Simulation summary

When interstitial H in SrMgGe (Pnma) (in the growth that favours it most) is calculated with r2SCAN with HSE06 band edges, the formation energy with Fermi level in mid gap is 0.65 eV. We ran r2SCAN with HSE06 band edges on a vacancy on the Y sublattice in cubic pyrochlore Y₂Ge₂O₇ (in the growth that favours it most) and found that its formation energy with Fermi level in mid gap is 1.98 eV. When C at the O position in BiBO₃ (P2₁/c, no. 14) (site 4e at 0.43 0.61 0.33, in the growth that favours it most) is calculated with r2SCAN with HSE06 band edges (remark: further charges may be stable), the formation energy with Fermi level in mid gap is 5.04 eV. When an interstitial H atom in stibnite-type BiSbSe₃ (in the growth that favours it most) is calculated with r2SCAN+rVV10 with HSE06 band edges, the formation energy with Fermi level in mid gap is 0.95 eV. We ran r2SCAN with HSE06 band edges on N at the O position in orthorhombic perovskite SnSrO₃ (Pnma, no. 62) (site 8d at 0.22 0.54 0.72, in the growth that favours it most) and found that its formation energy with Fermi level in mid gap is 2.96 eV. When a vacancy on the Tl sublattice in NdTlS₂ (R-3m, no. 166) (in the growth that favours it most) is calculated with r2SCAN+rVV10 with HSE06 band edges, the formation energy with Fermi level in mid gap is 0.06 eV. We ran r2SCAN with HSE06 band edges on B at the Si position in Al₂MgSiN₄ (I-42m, no. 121) (in the growth that favours it most) (remark: further charges may be stable) and found that its formation energy with Fermi level in mid gap is 2.48 eV. When a vacancy on the Ag sublattice in NbAg₃S₄ (P-43m, no. 215) (in the growth that favours it most) is calculated with r2SCAN+rVV10 with HSE06 band edges, the formation energy with Fermi level in mid gap is 0.33 eV. We ran r2SCAN with HSE06 band edges on Al at the Mg position in MgNa₂Si₅O₁₂ clinopyroxene (in the growth that favours it most) (remark: further charges may be stable) and found that its formation energy with Fermi level in mid gap is 0.35 eV. We ran r2SCAN with HSE06 band edges on a vacancy on the As sublattice in ZnSrAsF (P4/nmm, no. 129) (in the growth that favours it most) and found that its formation energy with Fermi level in mid gap is 1.17 eV. When Mo at the As position in PbCsAsO₄ (P2₁/m, no. 11) (in the growth that favours it most) is calculated with r2SCAN with HSE06 band edges (remark: further charges may be stable), the formation energy with Fermi level in mid gap is 0.51 eV. We ran r2SCAN with HSE06 band edges on Si on Ga's site in BaGa(BO3)F2 (P63/m) (in the growth that favours it most) and found that its formation energy with Fermi level in mid gap is -0.08 eV.